Computed values

N incorporated on the S sublattice in chalcopyrite copper aluminum disulfide (I-42d) (under the most favorable growth conditions for the defect) was studied in r2SCAN with HSE06 band edges, where its formation energy with Fermi level at valence band top (charge 0) equals 1.80 eV and its formation energy with Fermi level at valence band top (charge -1) equals 2.81 eV.

Within r2SCAN+rVV10 with HSE06 band edges, Li incorporated on the Zn sublattice in MgZnTeSe (R3m) (under the most favorable growth conditions for the defect) is found to have a formation energy with Fermi level at valence band top (charge 0) of 1.17 eV and a formation energy with Fermi level at valence band top (charge -1) of 1.28 eV.

A Sr-on-Ca antisite in SrCaSn (Pnma) (under the most favorable growth conditions for the defect) was studied in r2SCAN with HSE06 band edges, where its formation energy with Fermi level at valence band top (charge 0) equals 0.06 eV.

A Be-site vacancy in Cu<sub>2</sub>BeSiTe<sub>4</sub> (I-42m) (under the most favorable growth conditions for the defect) was studied in r2SCAN+rVV10 with HSE06 band edges, where its formation energy with Fermi level at valence band top (charge 0) equals 0.81 eV, its formation energy with Fermi level at valence band top (charge -1) equals 0.85 eV and its formation energy with Fermi level at valence band top (charge -2) equals 0.99 eV.

S incorporated on the F sublattice in YSnF<sub>7</sub> (P2<sub>1</sub>/c) (4e position (0.02, 0.74, 0.95), grown under conditions most conducive to this defect) was studied in r2SCAN with HSE06 band edges (remark: further charges may be stable), where its formation energy with Fermi level at valence band top (charge +3) equals -5.59 eV, its formation energy with Fermi level at valence band top (charge +2) equals -3.84 eV, its formation energy with Fermi level at valence band top (charge +1) equals -0.99 eV, its formation energy with Fermi level at valence band top (charge 0) equals 2.23 eV and its formation energy with Fermi level at valence band top (charge -1) equals 7.19 eV.

Ti at an interstitial site in Si<sub>2</sub>(CN<sub>2</sub>)N<sub>2</sub> (Aea2) (μ<sub>i</sub> fixed by the host's decomposition phases) was studied in r2SCAN with HSE06 band edges, where its formation energy with Fermi level at valence band top (charge -2) equals 12.67 eV, its formation energy with Fermi level at valence band top (charge -3) equals 18.65 eV and its formation energy with Fermi level at valence band top (charge -4) equals 25.03 eV.

Within r2SCAN with HSE06 band edges, Cl incorporated on the O sublattice in strontium titanate (R-3c) (under the most favorable growth conditions for the defect) (remark: further charges may be stable; By its imaginary polar vibration the perfect crystal would distort at 0 K, and these numbers are for the undistorted form) is found to have a formation energy with Fermi level at valence band top (charge 0) of 2.68 eV.

Cl on O's site in TiGe2O6 (C2/c) (site 8f at 0.13 0.48 0.94, in the growth that favours it most) was studied in r2SCAN with HSE06 band edges (remark: further charges may be stable), where its formation energy with Fermi level at valence band top (charge +1) equals -2.29 eV, its formation energy with Fermi level at valence band top (charge 0) equals 1.63 eV and its formation energy with Fermi level at valence band top (charge -1) equals 5.92 eV.

N incorporated on the O sublattice in BaAg<sub>2</sub>MgV<sub>2</sub>O<sub>8</sub> (P-3) (6g, (x, y, z) = (0.09, 0.33, 0.68), μ<sub>i</sub> fixed by the compound's decomposition phases) was studied in r2SCAN with HSE06 band edges, where its formation energy with Fermi level at valence band top (charge +2) equals 2.68 eV, its formation energy with Fermi level at valence band top (charge 0) equals 4.77 eV and its formation energy with Fermi level at valence band top (charge -1) equals 6.44 eV.

O vacancy in Na2Ca3B5O8(SO4)2(OH)2Cl (C2/c) (site 8f at 0.22 0.03 0.39, in the growth that favours it most) was studied in r2SCAN with HSE06 band edges (remark: further charges may be stable), where its formation energy with Fermi level at valence band top (charge +2) equals -3.42 eV and its formation energy with Fermi level at valence band top (charge 0) equals 2.11 eV.

F on O's site in CaY2O4 (Cmcm) (site 4c at 0 0.47 0.25, in the growth that favours it most) was studied in r2SCAN with HSE06 band edges (remark: further charges may be stable), where its formation energy with Fermi level at valence band top (charge +1) equals -4.23 eV and its formation energy with Fermi level at valence band top (charge 0) equals 0.47 eV.

Li incorporated on the Mg sublattice in spinel magnesium scandium selenide (Fd-3m) (under the most favorable growth conditions for the defect) was studied in r2SCAN with HSE06 band edges, where its formation energy with Fermi level at valence band top (charge +1) equals 1.11 eV, its formation energy with Fermi level at valence band top (charge 0) equals 1.01 eV and its formation energy with Fermi level at valence band top (charge -1) equals 1.07 eV.

La incorporated on the Sr sublattice in Ba<sub>2</sub>SrSeO<sub>6</sub> (Fm-3m) (under the most favorable growth conditions for the defect) was studied in r2SCAN with HSE06 band edges, where its formation energy with Fermi level at valence band top (charge +1) equals -1.69 eV.

A Zn interstitial in LiNbO3-type zinc metastannate (R3c) (under the most favorable growth conditions for the defect) was studied in r2SCAN with HSE06 band edges (remark: further charges may be stable), where its formation energy with Fermi level at valence band top (charge +2) equals -3.76 eV and its formation energy with Fermi level at valence band top (charge 0) equals 2.46 eV.

Within r2SCAN with HSE06 band edges, an O-site vacancy in Al<sub>4</sub>TiO<sub>8</sub> (C2/m) (most favourable growth environment for this defect, position 4i, (x, y, z) = (0.36, 0, 0.54)) (remark: further charges may be stable) is found to have a formation energy with Fermi level at valence band top (charge +2) of -5.41 eV and a formation energy with Fermi level at valence band top (charge +1) of -2.21 eV.

Within r2SCAN with HSE06 band edges, a N-on-W antisite in Mg<sub>3</sub>WN<sub>4</sub> (Pmn2<sub>1</sub>) (under the most favorable growth conditions for the defect) is found to have a formation energy with Fermi level at valence band top (charge +3) of 3.70 eV, a formation energy with Fermi level at valence band top (charge +2) of 4.70 eV, a formation energy with Fermi level at valence band top (charge 0) of 7.77 eV and a formation energy with Fermi level at valence band top (charge -1) of 10.38 eV.

Within r2SCAN with HSE06 band edges, a Ge-site vacancy in strontium orthogermanate (Fddd) (under the most favorable growth conditions for the defect) (remark: further charges may be stable) is found to have a formation energy with Fermi level at valence band top (charge -3) of 14.91 eV and a formation energy with Fermi level at valence band top (charge -4) of 19.40 eV.

F incorporated on the O sublattice in La<sub>3</sub>CuO<sub>2</sub>S<sub>3</sub> (Pnma) (4c position, (x, y, z) = (0.43, 0.25, 0.49), growth chemical potentials minimizing the defect's E<sub>form</sub>) was studied in r2SCAN with HSE06 band edges (remark: further charges may be stable), where its formation energy with Fermi level at valence band top (charge +1) equals -0.70 eV and its formation energy with Fermi level at valence band top (charge 0) equals 1.09 eV.

Cl on S's site in Sr3B2S6 (C2/c) (site 8f at 0.22 0.31 0.78, in the growth that favours it most) was studied in r2SCAN with HSE06 band edges, where its formation energy with Fermi level at valence band top (charge +1) equals -0.14 eV, its formation energy with Fermi level at valence band top (charge 0) equals 2.06 eV and its formation energy with Fermi level at valence band top (charge -1) equals 4.88 eV.

A S-site vacancy in α-lanthanum sulfide (4c position, (x, y, z) = (0.37, 0.25, 0.57), growth chemical potentials minimizing the defect's E<sub>form</sub>) was studied in r2SCAN+rVV10 with HSE06 band edges (remark: further charges may be stable), where its formation energy with Fermi level at valence band top (charge +2) equals -2.74 eV, its formation energy with Fermi level at valence band top (charge +1) equals -1.09 eV and its formation energy with Fermi level at valence band top (charge 0) equals 0.62 eV.

Si incorporated on the Ga sublattice in gallium vanadate (C2/m) (under the most favorable growth conditions for the defect) was studied in r2SCAN with HSE06 band edges (remark: further charges may be stable), where its formation energy with Fermi level at valence band top (charge +1) equals -1.80 eV and its formation energy with Fermi level at valence band top (charge 0) equals 1.17 eV.

Within r2SCAN with HSE06 band edges, Be incorporated on the B sublattice in Pr<sub>2</sub>MoB<sub>2</sub>O<sub>9</sub> (P-1) (most favourable growth environment for this defect, position 2i, (x, y, z) = (0.24, 0.75, 0.84)) is found to have a formation energy with Fermi level at valence band top (charge +1) of 1.12 eV, a formation energy with Fermi level at valence band top (charge 0) of 2.38 eV and a formation energy with Fermi level at valence band top (charge -1) of 3.63 eV.

Cl incorporated on the S sublattice in CsDyS<sub>4</sub> (P4/nbm) (under the most favorable growth conditions for the defect) was studied in r2SCAN+rVV10 with HSE06 band edges, where its formation energy with Fermi level at valence band top (charge +1) equals 1.64 eV, its formation energy with Fermi level at valence band top (charge 0) equals 2.03 eV and its formation energy with Fermi level at valence band top (charge -1) equals 2.60 eV.

A vanadium-site vacancy in TaVO<sub>5</sub> (P2<sub>1</sub>/c) (4e position (0.15, 0.74, 0.56), grown under conditions most conducive to this defect) was studied in r2SCAN with HSE06 band edges, where its formation energy with Fermi level at valence band top (charge +2) equals 2.09 eV, its formation energy with Fermi level at valence band top (charge 0) equals 6.33 eV, its formation energy with Fermi level at valence band top (charge -1) equals 8.48 eV, its formation energy with Fermi level at valence band top (charge -2) equals 11.55 eV and its formation energy with Fermi level at valence band top (charge -3) equals 14.01 eV.